Computed values

r2SCAN+rVV10 predicts that amorphous Zr₁₈.₄La₈Hf₄.₂Ti₄.₂O₆₅.₃ (remark: a learned potential made the glass) has an average BEC of Hf of 4.98 e, an average BEC of La of 4.32 e, an average BEC of O of -2.59 e, an average BEC of Ti of 4.63 e and an average BEC of Zr of 5.10 e.

r2SCAN+rVV10 predicts that amorphous IZO (In:Zn = 93:7) (remark: a learned potential made the glass) has an average BEC of In of 3.25 e, an average BEC of O of -2.16 e and an average BEC of Zn of 2.14 e.